{"formula": "Ti3Nb3Au2", "sg": "R32", "xc": "r2SCAN meta-GGA", "energy above hull [meV/atom]": 0.0, "cohesive energy [eV/atom]": 5.32, "states at Fermi level [per eV per atom]": 0.54, "unenhanced Sommerfeld coefficient [mJ/(mol K²)]": 10.16, "density [g/cm³]": 9.93, "formation energy with spin-orbit coupling [eV/atom]": -0.335}
{"formula": "NdZr3Ta2", "sg": "P4/nmm", "xc": "PET-OMat, harmonic, on a structure that the potential relaxed and DFT didn't", "ratio of the lowest phonon gap's upper edge to its lower (1 if there is no gap) by a learned potential": 1, "zero-point energy by a learned potential [meV per atom]": 18.3, "vibrational entropy at 298 K by a learned potential [J/(mol K)]": 273.6}
{"formula": "YFe4Ni8", "sg": "I4/mmm", "xc": "r2SCAN meta-GGA", "energy above hull [meV/atom]": 79, "cohesive energy [eV/atom]": 4.73, "states at Fermi level [per eV per atom]": 0.96, "unenhanced Sommerfeld coefficient [mJ/(mol K²)]": 29.5, "density [g/cm³]": 8.05}
{"formula": "C6H3Li2N3O7", "sg": "P2_1", "xc": "r²SCAN+rVV10", "isochoric heat capacity (50 K) [J/(mol K)]": 57, "isochoric heat capacity (100 K) [J/(mol K)]": 111, "isochoric heat capacity (200 K) [J/(mol K)]": 193, "isochoric heat capacity (298 K) [J/(mol K)]": 254, "isochoric heat capacity (600 K) [J/(mol K)]": 380, "isochoric heat capacity (1000 K) [J/(mol K)]": 452}
{"formula": "NbV2W3", "sg": "C2/m", "xc": "r2SCAN meta-GGA", "energy above hull [meV/atom]": 58, "cohesive energy [eV/atom]": 6.64, "states at Fermi level [per eV per atom]": 0.78, "unenhanced Sommerfeld coefficient [mJ/(mol K²)]": 11.04, "density [g/cm³]": 13.46, "formation energy with spin-orbit coupling [eV/atom]": -0.019}
{"formula": "PbSn2Se3", "sg": "P-3m1", "xc": "DFT (PBEsol)", "entropy at 298.15 K [J/(mol K)]": 290.10}
{"formula": "MgZr3PdPt2Al2", "sg": "Amm2", "xc": "r2SCAN meta-GGA", "energy above hull [meV/atom]": 9, "cohesive energy [eV/atom]": 5.53, "states at Fermi level [per eV per atom]": 0.53, "unenhanced Sommerfeld coefficient [mJ/(mol K²)]": 11.16, "density [g/cm³]": 8.64, "formation energy with spin-orbit coupling [eV/atom]": -0.929}
{"formula": "Cu7P", "sg": "Fm-3m", "xc": "r2SCAN meta-GGA", "energy above hull [meV/atom]": 74, "cohesive energy [eV/atom]": 3.80, "states at Fermi level [per eV per atom]": 0.26, "unenhanced Sommerfeld coefficient [mJ/(mol K²)]": 4.96, "density [g/cm³]": 8.52}